## Ca1 Cu1 Te3 Y1 (P21/m)
r2SCAN+rVV10 results
volume of the conventional unit cell (12 atoms): 348.1 Å³

## La4PS3 (I4/mmm)
SevenNet-l3i5 (machine-learned potential) results
volume of the conventional unit cell: 416.4 Å³
number of formula units Z: 2

## Ni4 P2 Zr1 (P42/mnm)
r2SCAN results
volume of the unit cell (Z = 2): 168.6 Å³

## Hg4 In5 Te1 (C2/m)
r2SCAN results
unit cell volume (Z = 2): 555.8 Å³

## bismuth(III) oxide (Bi2O3) (R-3c)
PBEsol results
unit cell volume (hexagonal axes, 30 atoms): 477.0 Å³

## D022 niobium trialuminide
PBE results
cell volume (Z = 2): 127.9 Å³
volume per atom: 15.99 Å³

## Ni1 Sc1 (Pm-3m)
PBEsol results
unit-cell volume: 30.47 Å³
number of atoms in the cell: 2

## Ge2 Hf1 Ru3 Si1 Zr2 (Amm2)
MACE-MPA-0 (machine-learned potential) results
volume of the unit cell: 293.1 Å³
number of formula units Z: 2